Formula & Space group & Case & Theory & Remark & Result \\
\hline
Sr$_3$Ga$_3$SbSi$_2$O$_{14}$ & #150 & Li dopant on a Sr site (Li$_{Sr}$) & r2SCAN with HSE06 band edges & further charges may be stable & zero phonon line (electron capture at charge 0) 3.57 eV; relaxation energy (electron capture at charge 0) 1.42 eV; mean phonon energy (electron capture at charge 0) 71 meV; lower bound on the Huang Rhys factor (electron capture at charge 0) 20.0; classical barrier to nonradiative capture (electron capture at charge 0) 0.81 eV; emission peak if radiative (electron capture at charge 0) 2.14 eV \\
YAG (Y$_3$Al$_5$O$_{12}$) & - & Mo dopant on an Al site (Mo$_{Al}$), site 16a at 0 0 0 & DD-RSH-CAM & - & zero phonon line (hole capture at charge 0) 4.38 eV; mean phonon energy (hole capture at charge 0) 82 meV; emission peak if radiative (hole capture at charge 0) 3.20 eV \\
HgCd$_2$S$_3$ & #36 & S interstitial (S$_{i}$) & r2SCAN+rVV10 with HSE06 band edges & - & zero phonon line (electron capture at charge +1) 1.05 eV; relaxation energy (electron capture at charge +1) 0.46 eV; mean phonon energy (electron capture at charge +1) 30 meV; classical barrier to nonradiative capture (electron capture at charge +1) 0.19 eV; emission peak if radiative (electron capture at charge +1) 0.59 eV; emission width at 300 K (electron capture at charge +1) 0.38 eV \\
CsSbF4 & Pbam & Sr on Cs's site, site 4h at 0.14 0.76 0.5 & r2SCAN with HSE06 band edges & - & zero phonon line (hole capture at charge 0) 3.16 eV; relaxation energy (hole capture at charge 0) 2.69 eV; mean phonon energy (hole capture at charge 0) 25 meV; lower bound on the Huang Rhys factor (hole capture at charge 0) 106.6; classical barrier to nonradiative capture (hole capture at charge 0) 0.02 eV \\
Ba$_2$WO$_3$F$_4$ & #9 & O-on-F antisite (O$_{F}$), site 4a at 0.19 0.08 0.89 & r2SCAN with HSE06 band edges & - & zero phonon line (electron capture at charge 0) 3.21 eV; relaxation energy (electron capture at charge 0) 1.78 eV; mean phonon energy (electron capture at charge 0) 53 meV; lower bound on the Huang Rhys factor (electron capture at charge 0) 33.5; classical barrier to nonradiative capture (electron capture at charge 0) 0.29 eV; emission peak if radiative (electron capture at charge 0) 1.43 eV \\
Na$_2$PbI$_4$ & #65 & I vacancy (V$_{I}$), site 4g at 0.24 0 0 & r2SCAN+rVV10 with HSE06 band edges & further charges may be stable & zero phonon line (hole capture at charge 0) 2.14 eV; relaxation energy (hole capture at charge 0) 0.94 eV; mean phonon energy (hole capture at charge 0) 10 meV; lower bound on the Huang Rhys factor (hole capture at charge 0) 95.8; classical barrier to nonradiative capture (hole capture at charge 0) 0.39 eV; emission peak if radiative (hole capture at charge 0) 1.20 eV \\
ordered Ga$_{0.25}$Al$_{0.75}$N & #8 & Fe dopant on a Ga site (Fe$_{Ga}$) & r2SCAN with HSE06 band edges & - & zero phonon line (hole capture at charge -1) 3.63 eV; relaxation energy (hole capture at charge -1) 0.60 eV; mean phonon energy (hole capture at charge -1) 83 meV; lower bound on the Huang Rhys factor (hole capture at charge -1) 7.3; classical barrier to nonradiative capture (hole capture at charge -1) 3.82 eV; emission peak if radiative (hole capture at charge -1) 3.03 eV \\
B4C & Cm & P on C's site, site 2a at 0.2 0 0.99 & r2SCAN with HSE06 band edges & - & zero phonon line (hole capture at charge -1) 2.91 eV; relaxation energy (hole capture at charge -1) 0.76 eV; mean phonon energy (hole capture at charge -1) 68 meV; lower bound on the Huang Rhys factor (hole capture at charge -1) 11.2; classical barrier to nonradiative capture (hole capture at charge -1) 1.52 eV; emission peak if radiative (hole capture at charge -1) 2.15 eV \\